DFT results

Compound, Space group, Functional, Result
monoclinic NiCu3, "P2/m, No. 10", r2SCAN, Ni 3d partial density of states at the Fermi level per eV per Ni atom 0.92; Cu 3d partial density of states at the Fermi level per eV per Cu atom 0.12
orthorhombic MgRh3In2, "Cmmm, No. 65", r2SCAN, Rh 4d partial density of states at the Fermi level per eV per Rh atom 0.37; In 5s partial density of states at the Fermi level per eV per In atom 0.015; In 5p partial density of states at the Fermi level per eV per In atom 0.11
tetragonal SrPt2Cd4, "P42/mnm, No. 136", r2SCAN, Sr 4d partial density of states at the Fermi level per eV per Sr atom 0.33; Pt 5d partial density of states at the Fermi level per eV per Pt atom 0.17; Cd 4d partial density of states at the Fermi level per eV per Cd atom 0.006
tetragonal Sr2MgPd3Zn4, "P-4m2, No. 115", r2SCAN, Sr 4d partial density of states at the Fermi level per eV per Sr atom 0.56; Pd 4d partial density of states at the Fermi level per eV per Pd atom 0.17; Zn 3d partial density of states at the Fermi level per eV per Zn atom 0.007
orthorhombic Ta12Sn3Bi, "Pmmm, No. 47", r2SCAN, Ta 5d partial density of states at the Fermi level per eV per Ta atom 1.13; Sn 5s partial density of states at the Fermi level per eV per Sn atom 0.017; Sn 5p partial density of states at the Fermi level per eV per Sn atom 0.16; Bi 6s partial density of states at the Fermi level per eV per Bi atom 0.012; Bi 6p partial density of states at the Fermi level per eV per Bi atom 0.093
tetragonal BaSr2Au2, "P4/mbm, No. 127", r2SCAN, Ba 5d partial density of states at the Fermi level per eV per Ba atom 0.94; Sr 4d partial density of states at the Fermi level per eV per Sr atom 0.51; Au 5d partial density of states at the Fermi level per eV per Au atom 0.033
cubic ScTiIrCu, "F-43m, No. 216", r2SCAN, Sc 3d partial density of states at the Fermi level per eV per Sc atom 0.51; Ti 3d partial density of states at the Fermi level per eV per Ti atom 1.67; Ir 5d partial density of states at the Fermi level per eV per Ir atom 0.46; Cu 3d partial density of states at the Fermi level per eV per Cu atom 0.19
hexagonal RhNb4S8, "P63/mmc, No. 194", r2SCAN, Rh 4d partial density of states at the Fermi level per eV per Rh atom 0.75; Nb 4d partial density of states at the Fermi level per eV per Nb atom 0.57; S 3p partial density of states at the Fermi level per eV per S atom 0.13
monoclinic Ta3Mo8, "C2/m, No. 12", r2SCAN, Ta 5d partial density of states at the Fermi level per eV per Ta atom 0.36; Mo 4d partial density of states at the Fermi level per eV per Mo atom 0.39
cubic MnCuAu2, "Fm-3m, No. 225", r2SCAN, Mn 3d partial density of states at the Fermi level per eV per Mn atom 0.28; Cu 3d partial density of states at the Fermi level per eV per Cu atom 0.072; Au 5d partial density of states at the Fermi level per eV per Au atom 0.057
lacunar spinel GaTa4Se8, -, r2SCAN, Ga 4s partial density of states at the Fermi level per eV per Ga atom 0.010; Ga 4p partial density of states at the Fermi level per eV per Ga atom 0.11; Ta 5d partial density of states at the Fermi level per eV per Ta atom 1.46; Se 4p partial density of states at the Fermi level per eV per Se atom 0.11
orthorhombic ScPtIn2, "Cmcm, No. 63", r2SCAN, Sc 3d partial density of states at the Fermi level per eV per Sc atom 0.79; Pt 5d partial density of states at the Fermi level per eV per Pt atom 0.15; In 5s partial density of states at the Fermi level per eV per In atom 0.026; In 5p partial density of states at the Fermi level per eV per In atom 0.26
tetragonal RhPdZnAl, "P4mm, No. 99", r2SCAN, Rh 4d partial density of states at the Fermi level per eV per Rh atom 0.38; Pd 4d partial density of states at the Fermi level per eV per Pd atom 0.17; Zn 3d partial density of states at the Fermi level per eV per Zn atom 0.008; Al 3p partial density of states at the Fermi level per eV per Al atom 0.26
monoclinic Tl2Cu2PuSe4, "C2/m, No. 12", r²SCAN+rVV10, Tl 6s partial density of states at the Fermi level per eV per Tl atom 0.006; Tl 6p partial density of states at the Fermi level per eV per Tl atom 0.024; Cu 3d partial density of states at the Fermi level per eV per Cu atom 0.14; Pu 6d partial density of states at the Fermi level per eV per Pu atom 0.034; Pu 5f partial density of states at the Fermi level per eV per Pu atom 2.25; Se 4p partial density of states at the Fermi level per eV per Se atom 0.11
trigonal Nb2C, "P-3m1, No. 164", r2SCAN, Nb 4d partial density of states at the Fermi level per eV per Nb atom 0.38; C 2p partial density of states at the Fermi level per eV per C atom 0.029
monoclinic RbNiUS4, "P21/m, No. 11", r2SCAN, Ni 3d partial density of states at the Fermi level per eV per Ni atom 0.26; U 6d partial density of states at the Fermi level per eV per U atom 0.037; U 5f partial density of states at the Fermi level per eV per U atom 0.89; S 3p partial density of states at the Fermi level per eV per S atom 0.084
orthorhombic Ti5C4N, "Immm, No. 71", r2SCAN, Ti 3d partial density of states at the Fermi level per eV per Ti atom 0.24; C 2p partial density of states at the Fermi level per eV per C atom 0.12; N 2p partial density of states at the Fermi level per eV per N atom 0.081
orthorhombic La3SnO6, "Cmc21, No. 36", r2SCAN, La 5d partial density of states at the Fermi level per eV per La atom 0.027; La 4f partial density of states at the Fermi level per eV per La atom 0.009; Sn 5s partial density of states at the Fermi level per eV per Sn atom 0.24; Sn 5p partial density of states at the Fermi level per eV per Sn atom 0.058; O 2p partial density of states at the Fermi level per eV per O atom 0.050
Mo5As4, I4/m, r2SCAN, Mo 4d partial density of states at the Fermi level per eV per Mo atom 0.62; As 4s partial density of states at the Fermi level per eV per As atom 0.010; As 4p partial density of states at the Fermi level per eV per As atom 0.092
rhombohedral TlVF2, "R-3m, No. 166", r²SCAN+U+rVV10, Tl 6s partial density of states at the Fermi level per eV per Tl atom 0.083; Tl 6p partial density of states at the Fermi level per eV per Tl atom 0.65; V 3d partial density of states at the Fermi level per eV per V atom 0.015; F 2p partial density of states at the Fermi level per eV per F atom 0.007
tetragonal Sr2Au3Zn4In, "P-4m2, No. 115", r2SCAN, Sr 4d partial density of states at the Fermi level per eV per Sr atom 0.78; Au 5d partial density of states at the Fermi level per eV per Au atom 0.067; Zn 3d partial density of states at the Fermi level per eV per Zn atom 0.007; In 5s partial density of states at the Fermi level per eV per In atom 0.058; In 5p partial density of states at the Fermi level per eV per In atom 0.68
Ca2Rh5InGa2, P4/mbm, r2SCAN, Ca 3d partial density of states at the Fermi level per eV per Ca atom 0.16; Rh 4d partial density of states at the Fermi level per eV per Rh atom 0.43; In 5s partial density of states at the Fermi level per eV per In atom 0.015; In 5p partial density of states at the Fermi level per eV per In atom 0.34; Ga 4s partial density of states at the Fermi level per eV per Ga atom 0.017; Ga 4p partial density of states at the Fermi level per eV per Ga atom 0.28
orthorhombic YFeSi, "Pnma, No. 62", r2SCAN, Y 4d partial density of states at the Fermi level per eV per Y atom 0.37; Fe 3d partial density of states at the Fermi level per eV per Fe atom 0.56; Si 3p partial density of states at the Fermi level per eV per Si atom 0.12
tetragonal Cu3PO4, "I-42m, No. 121", r2SCAN, Cu 3d partial density of states at the Fermi level per eV per Cu atom 0.20; P 3p partial density of states at the Fermi level per eV per P atom 0.002; O 2p partial density of states at the Fermi level per eV per O atom 0.031
orthorhombic V3WIr4, "Cmmm, No. 65", r2SCAN, V 3d partial density of states at the Fermi level per eV per V atom 1.16; W 5d partial density of states at the Fermi level per eV per W atom 0.51; Ir 5d partial density of states at the Fermi level per eV per Ir atom 0.35
monoclinic Ag6ZnGa2, "C2/m, No. 12", r2SCAN, Ag 4d partial density of states at the Fermi level per eV per Ag atom 0.044; Zn 3d partial density of states at the Fermi level per eV per Zn atom 0.005; Ga 4s partial density of states at the Fermi level per eV per Ga atom 0.10; Ga 4p partial density of states at the Fermi level per eV per Ga atom 0.37
monoclinic BaInBi2, "C2/c, No. 15", r²SCAN+rVV10, Ba 5d partial density of states at the Fermi level per eV per Ba atom 0.28; In 5s partial density of states at the Fermi level per eV per In atom 0.076; In 5p partial density of states at the Fermi level per eV per In atom 0.15; Bi 6s partial density of states at the Fermi level per eV per Bi atom 0.029; Bi 6p partial density of states at the Fermi level per eV per Bi atom 0.39
tetragonal TmCo2B2C, "I4/mmm, No. 139", r2SCAN, Tm 5d partial density of states at the Fermi level per eV per Tm atom 0.19; Co 3d partial density of states at the Fermi level per eV per Co atom 0.98; B 2p partial density of states at the Fermi level per eV per B atom 0.085; C 2p partial density of states at the Fermi level per eV per C atom 0.15
tetragonal MgPt6Ge, "P4/mmm, No. 123", r2SCAN, Pt 5d partial density of states at the Fermi level per eV per Pt atom 0.77; Ge 4s partial density of states at the Fermi level per eV per Ge atom 0.011; Ge 4p partial density of states at the Fermi level per eV per Ge atom 0.084
orthorhombic Zr3NbIn2, "Cmmm, No. 65", r2SCAN, Zr 4d partial density of states at the Fermi level per eV per Zr atom 0.65; Nb 4d partial density of states at the Fermi level per eV per Nb atom 1.09; In 5s partial density of states at the Fermi level per eV per In atom 0.014; In 5p partial density of states at the Fermi level per eV per In atom 0.19
Ba2BiGaO6, Fm-3m, r2SCAN, Ba 5d partial density of states at the Fermi level per eV per Ba atom 0.003; Bi 6s partial density of states at the Fermi level per eV per Bi atom 0.001; Bi 6p partial density of states at the Fermi level per eV per Bi atom 0.00; Ga 4s partial density of states at the Fermi level per eV per Ga atom 0.001; Ga 4p partial density of states at the Fermi level per eV per Ga atom 0.00; O 2p partial density of states at the Fermi level per eV per O atom 0.066
orthorhombic Ca2AuIn3, "Pmm2, No. 25", r2SCAN, Ca 3d partial density of states at the Fermi level per eV per Ca atom 0.29; Au 5d partial density of states at the Fermi level per eV per Au atom 0.052; In 5s partial density of states at the Fermi level per eV per In atom 0.020; In 5p partial density of states at the Fermi level per eV per In atom 0.36